According to VASP (r2SCAN), GaAs (dopant: Ge, dopant density: 1.1×10¹⁵/cm³, applied strain: +0.27%) has a dopant ionization energy of 28.6 meV, a r.m.s. radius of 3.51 nm and an impurity freeze-out temperature of 60.8 K. At the VASP (r2SCAN) level, Ga-doped Si (3×10¹³ cm⁻³) under +0.1% strain shows a dopant ionization energy of 46.8 meV and an impurity freeze-out temperature of 57.6 K.